HfMgBa2S5 in Cmc2_1
functional: r2SCAN+rVV10
main component V_zz of the EFG tensor at Mg: 2.40 ×10²¹ V/m²
asymmetry parameter η of the Mg EFG tensor: 0.46
Mg quadrupolar coupling constant C_Q (absolute value): 11.6 MHz
position of the highest-frequency peak in the magnesium NQR spectrum: 3.34 MHz
main component V_zz of the EFG tensor at Hf: -20.4 ×10²¹ V/m²
asymmetry parameter η of the Hf EFG tensor: 0.58

PtRuScY in P4mm
functional: r²SCAN
color coordinate L*: 77
CIELAB a*: 3
b* coordinate in CIELAB colour space: 10
colour coordinate C* (CIELAB): 10